GaB2AlN3As [Pm, monoclinic]
functional: hybrid DFT (HSE06)
unit cell volume: 82.15 Å³
number of atoms in the cell: 8